Computed values

[r²SCAN+rVV10 with HSE06 band edges] ZnTe in P63mc, N on Te's site, site 2b at 1/3 2/3 0.47: (0/1-) CTL above the VBM = 0.08 eV, (0/1-) CTL below the CBM = 2.24 eV
[r²SCAN+U] NaBiMoReO₈ in I-4: energy above hull (E_hull) = 75 meV/atom, ρ = 6.63 g/cm^3, formation energy per atom including spin-orbit coupling = -1.819 eV per atom
[r²SCAN+rVV10] CH₄CsN₃ in Pnma: shear modulus of elasticity = 12.1 GPa, modulus of elasticity in tension = 31.7 GPa, Poisson's ratio σ = 0.31, ρ = 3.24 g/cm^3, bulk modulus (K) = 28.2 GPa, universal anisotropy factor AU = 0.87
[r²SCAN-L] Nb₂Rh₂BiSb in P-4m2: total magnetic moment per atom = 0.0 μB per atom
[DFT-r2SCAN] Zr3CBi in Cmcm: Zr 4d partial density of states at the Fermi level per eV per Zr atom = 0.64, C 2p partial density of states at the Fermi level per eV per C atom = 0.066, Bi 6s partial density of states at the Fermi level per eV per Bi atom = 0.010, Bi 6p partial density of states at the Fermi level per eV per Bi atom = 0.15
[Boltzmann equation in r²SCAN+rVV10] GaAlP2 in P-4m2: wave-like tunneling fraction of the lattice thermal conductivity at 300 K from the Boltzmann transport equation with r2SCAN = 0.09 %, anisotropy factor κ_lat(max)/κ_lat(min) at T = 300 K from the BTE with the r2SCAN meta-GGA = 1.30, lattice thermal conductivity along the least conductive direction at 300 K (BTE, r2SCAN) = 44.71 W m-1 K-1, mean relative phonon linewidth at 300 K (BTE, r2SCAN) = 0.46 %, average κ_lat (r2SCAN+vdW, 300 K) = 53.7 W m-1 K-1
[r²SCAN+rVV10] amorphous Ge₀.₃₃Se₀.₃₇S₀.₃ (remark: a learned potential made the glass; its conductivities tend to be high): minimum thermal conductivity at 300 K (Cahill-Pohl model) = 0.30 W m-1 K-1, Cahill minimum lattice thermal conductivity κ_min at high temperature = 0.30 W m-1 K-1, longitudinal wave velocity = 2.46 km/s, transverse sound speed cT = 1.37 km/s
[DFT-HSE06] NaTiSe4 in P21/c: lattice parameter a = 13.05 Å, lattice constant b = 7.393 Å, unit-cell parameter c = 13.09 Å, ρ = 4.240 g/cm^3, mean distance to the closest neighbouring atom = 2.479 Å, conventional unit-cell parameter β = 106.5 °
[DFT-r2SCAN] MgCrNi₆ in P4/mmm: ωp = 3.15 eV, vF,rms = 2.05 ×10⁵ m/s, bulk resistivity × electron mean free path = 14.0 ×10⁻¹⁶ Ω m², minimum plasma frequency = 2.20 eV, largest principal plasma frequency = 3.53 eV, ρ0λ along the best axis = 11.4 ×10⁻¹⁶ Ω m²
[DFT-r2SCAN] FrMn₅Se₈ in C2/m: density of states at the Fermi level = 0.50 per eV per atom
[DFT-HSE06] Se in place of Si at the interface of SiO2 on Si(110), abrupt model, 1.59×10¹⁴ per cm² (remark: another sort of site lies lower; energies inside the oxide are probably several eV too high; an idealized interface; this method failed its lab check): energy on the substitutional site in the interior of Si relative to the main interface site = 1.33 eV, substitutional impurity energy in the first atomic plane of silicon, referenced to the principal interfacial site = 0.00 eV, ΔE(X_O, interface) vs. main interface site = -1.39 eV, E(Si site, bulk SiO₂) − E(main interface site) = 7.84 eV
[r²SCAN with HSE06 band edges] monoclinic Sr₂ScSbO₆, W_Sb center (remark: further charges may be stable): (0/1-) CTL above the VBM = 4.52 eV, (0/1-) CTL below the CBM = 1.19 eV